Cu3Au-type La$_{3}$In by r²SCAN+rVV10 => cell volume V 128.0 Å³, number of atoms in the cell 4